When Hf5O9S in Pca21 is calculated with r2SCAN, the bulk modulus B is 189 GPa.
When Al4GeSb2Te in I-42m, No. 121 is calculated with MACE-MPA-0 (machine-learned potential), the bulk modulus B is 52 GPa.
We ran r²SCAN+U on CuZnO2 in Pnnm, No. 58 and found that its bulk modulus B is 109 GPa.
We ran r2SCAN on TiCo4Ir in F-43m, No. 216 and found that its bulk modulus B is 228 GPa.
When LaMgRu in Cmce, No. 64 is calculated with r2SCAN, the bulk modulus B is 53 GPa.
We ran r2SCAN on Mn4FeCo3 in Immm, No. 71 and found that its bulk modulus B is 150 GPa.
We ran r2SCAN on CoSn2 in C2/m, No. 12 and found that its bulk modulus B is 60 GPa.
We ran r2SCAN on La4RuPd3 in Pmm2 and found that its bulk modulus B is 69 GPa.
When C12H12BIN8Pb in P-1 is calculated with r²SCAN+rVV10, the bulk modulus B is 13 GPa.
When Hf2O3 in P42/nmc, No. 137 is calculated with r2SCAN, the bulk modulus B is 260 GPa.
We ran r2SCAN on BaLaIn in P4/nmm, No. 129 and found that its bulk modulus B is 23 GPa.
When Y4GeN3 in P63/mmc is calculated with r2SCAN, the bulk modulus B is 133 GPa.
We ran r²SCAN+rVV10 on Ho5CoSb2 in Pnma and found that its bulk modulus B is 67 GPa.
We ran r2SCAN on Sr2CaHgB4O10 in P-1, No. 2 and found that its bulk modulus B is 77 GPa.
We ran r2SCAN on TaNi2 in I4/mmm, No. 139 and found that its bulk modulus B is 235 GPa.
When Sr3Zn3Al8 in Immm is calculated with r2SCAN, the bulk modulus B is 55 GPa.